r²SCAN predicts that dhcp Gd (P6_3/mmc) has a resistivity times mean free path along worst axis of 528 ×10⁻¹⁶ Ω m².
HSE predicts that SrMg2O3 (Immm) has a computed least direct gap of 4.98 eV and a computed band gap with spin-orbit coupling of 4.98 eV.
r²SCAN with HSE06 band edges gives a vanadium atom occupying a tin lattice site in ordered ZnSn0.5Si0.5P2 (I-4) (under the most favorable growth conditions for the defect) a formation energy with Fermi level at valence band top (charge +1) of 1.40 eV, a formation energy with Fermi level at valence band top (charge 0) of 1.48 eV, a formation energy with Fermi level at valence band top (charge -1) of 2.22 eV and a formation energy with Fermi level at valence band top (charge -2) of 4.45 eV.
r²SCAN predicts that Pd2PtGa (P4/mbm) has an interband ε2 (3 eV) of 14 and an interband ε2 (5 eV) of 6.7.
r²SCAN gives ScCu2Zn5 (Immm) a bulk modulus of 93 GPa.
r²SCAN gives LiBaScS3 (Cmcm) a quadrupole coupling size (Ba) of 24.6 MHz, a highest NQR line (Ba) of 12.4 MHz, a field gradient Vzz (Sc) of 0.88 ×10²¹ V/m², a field gradient's asymmetry (Sc) of 0.03, a quadrupole coupling size (Sc) of 4.68 MHz and a highest NQR line (Sc) of 1.00 MHz.
r²SCAN predicts that Y4ScSe4 (I4/m) has a mean Bader charge (Y) of 1.46 e, a mean Bader charge (Sc) of 0.99 e and a mean Bader charge (Se) of -1.71 e.
r²SCAN with HSE06 band edges gives an oxygen interstitial in In2TeO6 (P321) (under the most favorable growth conditions for the defect) a formation energy with Fermi level at valence band top (charge +2) of 1.30 eV, a formation energy with Fermi level at valence band top (charge +1) of 1.98 eV, a formation energy with Fermi level at valence band top (charge 0) of 3.65 eV, a formation energy with Fermi level at valence band top (charge -1) of 6.74 eV and a formation energy with Fermi level at valence band top (charge -2) of 9.59 eV.
r²SCAN gives Ge5Te6 (R-3m) a volume of 27.8 Å³ per atom.
r²SCAN+rVV10 predicts that Cs2HgCd2Se4 (C2/m) has an electrons per atom (filled shells, Cs 5p) of 6.0, a band centre from the valence band top (filled shells, Cs 5p) of -8.58 eV, an electrons per atom (filled shells, Hg 5d) of 10, a band centre from the valence band top (filled shells, Hg 5d) of -6.56 eV, an electrons per atom (filled shells, Cd 4d) of 10 and a band centre from the valence band top (filled shells, Cd 4d) of -8.23 eV.
r²SCAN gives Ca2ZnSn3 (P63/mmc) a plasma frequency of 1.40 eV, a rms Fermi velocity of 4.40 ×10⁵ m/s, a resistivity times mean free path of 119 ×10⁻¹⁶ Ω m², a lowest plasma frequency of 1.35 eV, a highest plasma frequency of 1.48 eV and a resistivity times mean free path along best axis of 116 ×10⁻¹⁶ Ω m².
r²SCAN gives a vacancy on the oxygen sublattice in alpha-quartz SiO2 a transition level above valence band (+2/0) of 1.61 eV and a transition level above valence band (0/-1) of 6.79 eV.
r²SCAN predicts that ordered Cd0.2Zn0.8S0.6Te0.4 (R3m) (under biaxial strain of -0.75% in the (11-20) plane) has a lowest optical phonon at the zone centre (negative if imaginary) of 27.56 cm⁻¹.
r²SCAN gives RaHg2F8 (I422) (remark: has imaginary modes) a most imaginary phonon frequency of -20 cm-1, a highest phonon frequency of 511 cm-1 and a highest longitudinal phonon frequency at gamma of 507 cm-1.
r²SCAN gives NaI3O8 (P-4) an energy above hull of 0.0 meV/atom, a cohesive energy of 2.84 eV/atom, a density of 4.61 g/cm³ and a formation energy with spin-orbit coupling of -0.528 eV/atom.
r²SCAN+rVV10 with HSE06 band edges gives interstitial Se in Ga2TeSe2 (I41md) (in the growth that favours it most) (remark: further charges may be stable) a formation energy with Fermi level at valence band top (charge +1) of 0.81 eV, a formation energy with Fermi level at valence band top (charge 0) of 1.04 eV, a formation energy with Fermi level at valence band top (charge -1) of 3.24 eV and a formation energy with Fermi level at valence band top (charge -2) of 5.27 eV.
r²SCAN predicts that SrCu2(BO3)2 (I-42m) has a highest phonon frequency of 1424 cm-1, a highest longitudinal phonon frequency at gamma of 1401 cm-1, a mean phonon frequency of 480 cm-1, a Debye temperature of the mean phonon frequency of 921 K, a widest phonon gap of 244 cm-1 and a zero point energy of 89.3 meV/atom.
r²SCAN+rVV10 shifted to the HSE06 gap predicts that Cd5Te4S (R3m) has a refractive index at 589 nm (across c) of 2.84 and a refractive index at 589 nm (along c) of 2.85.
HSE gives Ga7P2As3Sb2 (R3m) a mean electron effective mass of 0.07 electron masses.
r²SCAN+rVV10 gives Cs2Ba3Cu2Sb2S10 (C2/m) a nearest neighbours (S–S) of 2.15 Å, a nearest neighbours (Cu–S) of 2.26 Å, a nearest neighbours (Sb–S) of 2.43 Å, a nearest neighbours (Ba–S) of 3.20 Å and a nearest neighbours (Cs–S) of 3.48 Å.
r²SCAN with HSE06's opening predicts that SiO2(amorphous)/HfO2(largely crystalline) with a layer of 75% Ga–25% Y mixed oxide (remark: a learned potential made the glass) has a computed slab gap of 4.943 eV.
r²SCAN+rVV10 predicts that NbN(100) [Fm-3m] on top of InAs(100) [F-43m] (remark: this method failed a lab check: work of separation) has a work of separation of 1.12 J/m².
r²SCAN gives ZrCuAl (Imma) (remark: metallic, and in good metals electrons carry most of the heat) a bulk over shear modulus of 1.56, a longitudinal sound speed of 6.17 km/s, a transverse sound speed of 3.63 km/s, a mean sound speed of 4.02 km/s, a Debye temperature of 473 K and a minimum lattice thermal conductivity of 1.2 W/(m K).
r²SCAN gives Zn2GeSiN4 (I-4) (remark: signs depend on the cell's orientation) a piezoelectric stress coefficient (e14) of 0.44 C/m², a piezoelectric stress coefficient (e15) of -0.01 C/m², a piezoelectric stress coefficient (e31) of -0.03 C/m² and a piezoelectric stress coefficient (e36) of 0.33 C/m².